Calculated properties

| Crystal | Space group | Case | Method | Remark | Electronic heat capacity coefficient [mJ/(mol K²)] |
|---|---|---|---|---|---|
| W2Fe3P | P63/mmc | (10-10) surface, 8.2 Å film | PBEsol+DMFT | - | 60.48 |
| In2Ni2BiSb | P-4m2 | - | PBEsol+DMFT | - | 5.778 |
| B20 RhSn | - | at p = 3 GPa | PBEsol+DMFT | - | 1.352 |
| AlPd₂Pt₂ | I4/mmm, No. 139 | - | PBEsol+DMFT | - | 11.825 |
| CoMn | R-3m, No. 166 | - | PBEsol+DMFT | not the ground state | 15.544 |
| RuNi2Pt2Pd | P4mm | - | PBEsol+DMFT | - | 25.674 |
| Co₅MoTi₆ | Immm, No. 71 | (001) surface plane, t_film = 6.3 Å | PBEsol+DMFT | - | 23.81 |
| TiWAs | P-62m | - | PBEsol+DMFT | - | 2.421 |
| HfV₄ | C2/m, No. 12 | - | PBEsol+DMFT | - | 23.755 |
| BaCo₃Ni₂ | P6/mmm, No. 191 | - | PBEsol+DMFT | - | 184.38 |
| Cu₄SSeTe₂ | P3m1, No. 156 | biaxially strained by +1% in the (10-10) plane | PBEsol+DMFT | - | 12.680 |
| CrN₄RuV₂ | P3m1, No. 156 | uniaxially strained by -3.6% along [1-100] | PBEsol+DMFT | - | 15.536 |
| CoTeY₃ | P2₁/m, No. 11 | - | PBEsol+DMFT | - | 7.790 |
| CrIr₆Zr | P4/mmm, No. 123 | with the lattice vectors of TaCrIr₆ | PBEsol+DMFT | - | 19.352 |
| S₃Se₃Sn₂V | R3, No. 146 | biaxially strained by +1.2% in the (0001) plane | PBEsol+DMFT | - | 9.387 |
| IrNi₃V₄ | R-3m, No. 166 | at p = 4.5 GPa | PBEsol+DMFT | - | 46.712 |